* orthorhombic Sc2SbSe (Pmmn, No. 59): DFT-r2SCAN crystal elongation from the Wulff construction 1.02, degree of flatness of the equilibrium particle shape 1.15, area fraction of the dominant facet family in the Wulff shape 24 %, weighted surface energy of the Wulff shape 0.85 J/m2, formation energy at a particle size of 5 nm -1.301 eV per atom, Wadell sphericity of the Wulff polyhedron 0.93
* monoclinic BaRu3O9 (P21/m, No. 11): DFT-r2SCAN (remark: with most of the surface rearranged) crystal elongation from the Wulff construction 1.09, degree of flatness of the equilibrium particle shape 1.101, area fraction of the dominant facet family in the Wulff shape 28 %, weighted surface energy of the Wulff shape 0.63 J/m2, formation energy at a particle size of 5 nm -1.277 eV per atom